Computed values

At the r2SCAN meta-GGA level, La2MgSb4 (#119) shows a density of 6.03 g/cm³, an E_hull (compound itself excluded from the hull) of 37 meV per atom, an E_coh per atom of 3.80 eV per atom and an electronic DOS g(EF) of 0.22 per eV per atom.
According to DFT (PBE), La2MnH7 (#166) has a density of 3.87 g/cm³, an E_hull (compound itself excluded from the hull) of 15 meV per atom and an E_coh per atom of 3.27 eV per atom.
At the r2SCAN meta-GGA level, cristobalite-like boron phosphate shows a density of 2.79 g/cm³, an E_hull (compound itself excluded from the hull) of -180 meV per atom and an E_coh per atom of 5.94 eV per atom. Experimentally, it has a density of 2.76 g/cm³ (high-cristobalite type, flotation).
At the r2SCAN meta-GGA level, Ti2TcAl (#225) shows a density of 5.97 g/cm³, an E_hull (compound itself excluded from the hull) of 58 meV per atom, an E_coh per atom of 5.32 eV per atom and an electronic DOS g(EF) of 0.35 per eV per atom.
At the r2SCAN meta-GGA level, Ba2Bi (#139) shows a density of 5.89 g/cm³, an E_hull (compound itself excluded from the hull) of 23 meV per atom, an E_coh per atom of 3.11 eV per atom and an electronic DOS g(EF) of 0.40 per eV per atom.
At the r2SCAN meta-GGA level, HfCo6Be6 (C2/m) shows a density of 7.40 g/cm³, an E_hull (compound itself excluded from the hull) of 39 meV per atom, an E_coh per atom of 4.60 eV per atom and an electronic DOS g(EF) of 0.63 per eV per atom.
According to r²SCAN+rVV10, CsK2Au3S3 (#63) has a density of 5.81 g/cm³, an E_hull (compound itself excluded from the hull) of 11 meV per atom and an E_coh per atom of 3.43 eV per atom.
According to r2SCAN meta-GGA, NaCdF3 (#161) has a density of 4.50 g/cm³, an E_hull (compound itself excluded from the hull) of 20 meV per atom and an E_coh per atom of 3.61 eV per atom.
At the r2SCAN meta-GGA level, potassium hexafluorocuprate(III) (#225) shows a density of 3.02 g/cm³, an E_hull (compound itself excluded from the hull) of 21 meV per atom and an E_coh per atom of 3.72 eV per atom.
According to r2SCAN meta-GGA, Ba3Y2O6 (I4/mmm) has a density of 5.54 g/cm³, an E_hull (compound itself excluded from the hull) of 48 meV per atom and an E_coh per atom of 6.09 eV per atom.
According to r2SCAN meta-GGA, Ca2RuBr6 (#162) has a density of 4.34 g/cm³, an E_hull (compound itself excluded from the hull) of 182 meV per atom and an E_coh per atom of 3.54 eV per atom.
According to r2SCAN meta-GGA, GdCl3 (Cmcm) has a density of 4.31 g/cm³ and an E_coh per atom of 4.58 eV per atom. Experiment gives GdCl3 (Cmcm) a density of 4.515 g/cm³ (orthorhombic, 298 K, X-ray density).